Simulation summary

AlScO3 (R3c) by DD-r²SCANH => offset of the lowest direct gap above the band gap computed with DD-r²SCANH 0.17 eV
NaIOF2 (Cmcm) by DD-r²SCANH with spin-orbit coupling => offset of the lowest direct gap above the band gap computed with DD-r²SCANH 0.14 eV
GaSrLiN2 (P2/m) by DD-r²SCANH with spin-orbit coupling => offset of the lowest direct gap above the band gap computed with DD-r²SCANH 0.00 eV
CO2 (Pa-3) by DD-r²SCANH => offset of the lowest direct gap above the band gap computed with DD-r²SCANH 0.00 eV
Cu3PSeS3 (Pmn21) by DD-r²SCANH with spin-orbit coupling => offset of the lowest direct gap above the band gap computed with DD-r²SCANH 0.13 eV
β-Cu2BaS2 by DD-r²SCANH with spin-orbit coupling => offset of the lowest direct gap above the band gap computed with DD-r²SCANH 0.00 eV
BaSiO3 (P212121) by DD-r²SCANH with spin-orbit coupling => offset of the lowest direct gap above the band gap computed with DD-r²SCANH 0.13 eV
BeLi2Cl4 (I-4) by DD-r²SCANH => offset of the lowest direct gap above the band gap computed with DD-r²SCANH 0.06 eV
TiCu2Tl2Te4 (C222) by DD-r²SCANH with spin-orbit coupling => offset of the lowest direct gap above the band gap computed with DD-r²SCANH 0.37 eV
Cs2PoBr6 (P-3m1) by DD-r²SCANH with spin-orbit coupling => offset of the lowest direct gap above the band gap computed with DD-r²SCANH 0.30 eV
Ca4Hg3Zn4F18 (P-1) by DD-r²SCANH with spin-orbit coupling => offset of the lowest direct gap above the band gap computed with DD-r²SCANH 0.36 eV
Bi2O3 (P-3m1) by DD-r²SCANH with spin-orbit coupling => offset of the lowest direct gap above the band gap computed with DD-r²SCANH 0.48 eV
SrY2O4 (Fd-3m) by DD-r²SCANH with spin-orbit coupling => offset of the lowest direct gap above the band gap computed with DD-r²SCANH 0.26 eV
MoNa3O3F3 (R3) by DD-r²SCANH with spin-orbit coupling => offset of the lowest direct gap above the band gap computed with DD-r²SCANH 0.14 eV
HfCs2F6 (P-3m1) by DD-r²SCANH with spin-orbit coupling => offset of the lowest direct gap above the band gap computed with DD-r²SCANH 0.00 eV
Nb7Sr4Na5O24 (R3) by DD-r²SCANH with spin-orbit coupling => offset of the lowest direct gap above the band gap computed with DD-r²SCANH 0.04 eV
WZnPb2O6 (Fm-3m) by DD-r²SCANH with spin-orbit coupling => offset of the lowest direct gap above the band gap computed with DD-r²SCANH 0.00 eV
SnLiP (R3m) by DD-r²SCANH with spin-orbit coupling => offset of the lowest direct gap above the band gap computed with DD-r²SCANH 1.06 eV
Cd5Se4I2 (P-4m2) by DD-r²SCANH with spin-orbit coupling => offset of the lowest direct gap above the band gap computed with DD-r²SCANH 0.00 eV
Tl2Cd3C4N8 (C2/m) by DD-r²SCANH with spin-orbit coupling => offset of the lowest direct gap above the band gap computed with DD-r²SCANH 0.18 eV
Bi2O2(SeO3) (Cc) by DD-r²SCANH with spin-orbit coupling => offset of the lowest direct gap above the band gap computed with DD-r²SCANH 0.13 eV
Li2CaTiO4 (I-42m) by DD-r²SCANH => offset of the lowest direct gap above the band gap computed with DD-r²SCANH 0.00 eV
TaAlO4 (C2/m) by DD-r²SCANH with spin-orbit coupling => offset of the lowest direct gap above the band gap computed with DD-r²SCANH 0.32 eV
LiBaSF (P4/nmm) by DD-r²SCANH with spin-orbit coupling => offset of the lowest direct gap above the band gap computed with DD-r²SCANH 0.00 eV